r2SCAN gives Co3Al2B2 (space group Cmmm) a net magnetic moment μ of 0.32 μB per atom.